Crystal; Space group; Theory; Remark; Result
sodium uranium sulfide Na₄U₃S₈; R3̄m; hybrid DFT (HSE06); -; computed lowest direct bandgap 2.32 eV
TiAg3; P63/mmc; DFT-PBEsol; without LO-TO splitting; highest phonon wavenumber at q = 0 (without LO–TO splitting) 210 1/cm